DFT results

Within r2SCAN+rVV10, orthorhombic Ba2ScBi2 (Ibam, No. 72) is found to have an average partial charge on barium by Bader partitioning of 1.24 e, an average partial charge on scandium by Bader partitioning of 1.28 e and an average partial charge on bismuth by Bader partitioning of -1.88 e. Within HSE06 + spin-orbit coupling, p-type conduction in orthorhombic ScSnSe3 (Cmc2_1, No. 36) is found to have a thermopower at 900 K for a doping level of 1e+18 cm⁻³ of 4 uV/K, a thermopower at 900 K for a doping level of 1e+19 cm⁻³ of 4 uV/K, a thermopower at 900 K for a doping level of 1e+20 cm⁻³ of 3 uV/K and a thermopower at 900 K for a doping level of 1e+21 cm⁻³ of -3 uV/K.